Simulation summary

Within MACE-MPA-0+D3(BJ) (machine-learned potential), monoclinic SnSSe (C2/m) is found to have a volume of the unit cell of 285.4 Å³ and a number of atoms in the cell of 12.

monoclinic GaAlAg2O4 (P2/m) was studied in DFT (PBEsol), where its unit-cell volume (8 atoms) equals 91.48 Å³.

Within DFT (PBE), monoclinic TiGeSi (C2/c) is found to have a unit cell volume (Z = 4) of 181.9 Å³.

cuprostibite (Cu2Sb) was studied in DFT (PBE) (remark: doubtful), where its cell volume V (6 atoms) equals 99.57 Å³.